{"compound": "Zn3Ti2O7", "space_group": "Cmc21", "method": "r2SCAN", "remark": "signs depend on the cell's orientation", "ionic Pockels coefficient r33 [pm/V]": 36.6, "ionic Pockels coefficient r42 [pm/V]": 20.1, "ionic Pockels coefficient r23 [pm/V]": 19.1, "ionic Pockels coefficient r13 [pm/V]": 10.5, "ionic Pockels coefficient r51 [pm/V]": 6.04}
{"compound": "LiAc₂RhO₆", "space_group": "C2/m, #12", "method": "r2SCAN", "partial DOS of Rh 4d states at E_F per eV and Rh atom": 1.69, "partial DOS of Ac 6d states at E_F per eV and Ac atom": 0.076, "partial DOS of Ac 5f states at E_F per eV and Ac atom": 0.022, "partial DOS of O 2p states at E_F per eV and O atom": 0.24}
{"compound": "Y₂WCo₂", "space_group": "Immm, #71", "method": "PBEsol", "volume [Å³/atom]": 18.1}
{"compound": "Co₃MnO₈", "space_group": "P6₃mc, #186", "method": "r2SCAN+U", "Bader partial charge averaged over Co sites [e]": 1.68, "Bader partial charge averaged over Mn sites [e]": 2.02, "Bader partial charge averaged over O sites [e]": -0.88}
{"compound": "Ti₃WC₄", "space_group": "R3̄m, #166", "method": "r2SCAN", "plasma frequency [eV]": 4.37, "√⟨v_F²⟩ [×10⁵ m/s]": 5.76, "ρ_0 × λ [×10⁻¹⁶ Ω m²]": 15.5, "minimum plasma frequency [eV]": 4.36, "largest principal plasma frequency [eV]": 4.39, "resistivity scaling figure of merit ρλ for the best axis [×10⁻¹⁶ Ω m²]": 15.2}
{"compound": "SrGeTeO₆(112̄2) contacted by RuAl(111)", "method": "r2SCAN+rVV10 with HSE06 band edges", "remark": "this method failed a lab check: a barrier's change between two metals on one substrate", "Schottky barrier height for electrons [eV]": 0.83, "Schottky barrier height for holes [eV]": 4.42}
{"compound": "LiCu₂SbS₄", "space_group": "I4̄2m, #121", "system": "calculated at 300 K", "method": "r2SCAN", "a-axis lattice thermal conductivity of a single 100 nm grain [W/(m K)]": 2.2, "grain-interior phonon thermal conductivity parallel to b at 100 nm grain size [W/(m K)]": 2.2, "intragranular κ_lat along the c axis (grain size 100 nm) [W/(m K)]": 2.2}
{"compound": "Rb₆UMo₄O₁₈", "space_group": "C2/c, #15", "method": "r2SCAN+SOC", "hole-band spin splitting [meV]": 0.00, "k-linear spin-splitting coefficient of the valence band [eV Å]": 0.00, "conduction-band spin splitting Δ_c [meV]": 0.00, "conduction-band spin-splitting constant α [eV Å]": 0.00}
{"compound": "MgGaAlO₄", "space_group": "P4₁22, #91", "method": "HSE06", "calculated smallest valence-to-conduction band separation at the same k-point [eV]": 5.94, "calculated band gap including spin-orbit coupling [eV]": 5.90}
{"compound": "CuZn2Ga8", "space_group": "P4/mmm", "method": "r2SCAN", "volume [Å³/atom]": 16.7}
{"compound": "Pd₉PtZn₂", "space_group": "P4/mmm, #123", "method": "r2SCAN", "Fermi-level density of states g(E_F) in the presence of SOC [per eV per atom]": 1.16}
{"compound": "layered hexagonal MgMoN₂", "method": "r2SCAN", "electron effective mass in the ab plane [mₑ]": 0.43}
{"compound": "BaPt", "space_group": "P63/mmc", "method": "PBEsol+SOC", "a-axis resistivity at 300 K [μΩ·cm]": 36, "ρ (I ∥ c) at 300 K [μΩ·cm]": 44}
{"compound": "La₂Cu₃Ga₅", "space_group": "Ibam, #72", "method": "r2SCAN", "spectral width of the hyperbolic regime [eV]": 0.00, "average interband ε₂ between 800 and 2500 nm": 29}
{"compound": "SrLaMgRuO6", "space_group": "Pc", "method": "HSE06", "calculated smallest valence-to-conduction band separation at the same k-point [eV]": 2.74}
{"compound": "Ra₂NbVO₆", "space_group": "I4/mmm, #139", "method": "r2SCAN+U shifted to the HSE06 gap", "refractive index in the long-wavelength limit": 2.25, "electronic contribution to the dielectric constant": 5.06, "n(589 nm)": 2.34, "Δn (long-wavelength limit)": 0.030, "Δn(589 nm)": 0.037, "direct absorption edge (α = 1 μm⁻¹) [eV]": 3.40}
{"compound": "Be₂PoTe", "space_group": "P4̄m2, #115", "method": "HSE06+D3", "total magnetic moment per atom [Bohr magnetons per atom]": 0.00}
{"compound": "RbKThBr₆", "space_group": "P3̄1c, #163", "method": "r2SCAN+rVV10", "energy separation ΔE to the next valence band [eV]": 0.00}
{"compound": "Ti5NbIn2", "space_group": "I4/mmm", "method": "r2SCAN", "volume [Å³/atom]": 18.4}
{"compound": "Ca₅RhPd₂", "space_group": "Pbam, #55", "method": "r2SCAN", "Bader partial charge averaged over Ca sites [e]": 1.26, "Bader partial charge averaged over Rh sites [e]": -2.46, "Bader partial charge averaged over Pd sites [e]": -1.91}
{"compound": "SrCaMg2Si2", "space_group": "P-3m1", "method": "r2SCAN", "partial DOS of Sr 4d states at E_F per eV and Sr atom": 0.16, "partial DOS of Ca 3d states at E_F per eV and Ca atom": 0.082, "partial DOS of Si 3p states at E_F per eV and Si atom": 0.087}
{"compound": "C₆Br₂F₄", "space_group": "P2₁/c, #14", "method": "r2SCAN+rVV10", "average electron effective mass [mₑ]": 0.70}
{"compound": "Ca₅Sb₂Te₂", "space_group": "Cmce, #64", "method": "AMSET without the carriers' screening of phonons (r2SCAN's bands fitted to HSE06's, with spin-orbit coupling)", "p-type carrier mobility at 600 K computed with AMSET [cm2/V·s]": 35, "AMSET-calculated p-type power factor maximized over carrier concentration at 600 K [μW/(cm K²)]": 3.5, "AMSET-predicted Seebeck coefficient α at n_h = 10¹⁹ cm⁻³ and T = 600 K [μV/K]": 239, "maximum p-type thermoelectric figure of merit at 600 K (assumed κ_L)": 0.18, "hole drift mobility along the second-best axis at T = 600 K from AMSET [cm2/V·s]": 45, "intrinsic hole–polar-phonon scattering rate at 600 K [per ps]": 160.2}
{"compound": "Na3InCl6", "space_group": "R3", "system": "Pb substituting for Na (site 3 of 3), 1 in 9", "method": "r2SCAN", "net magnetic moment of the simulation cell (spin only) [μ_B]": 1, "largest single-site spin moment (m_max) [μ_B]": 0.415}